Simulation summary

Q: What does DFT (PBEsol) give for niobium nickel silicide (NbNi₆Si) (P4/mmm, tetragonal)?
A: The mean atomic volume is 11.2 A^3/atom.

Task: estimate the DFT (PBEsol) result for SrY₂Se₂S₂ (P2, monoclinic) (2 + 2 superlattice).
Answer: mean atomic volume 27.8 A^3/atom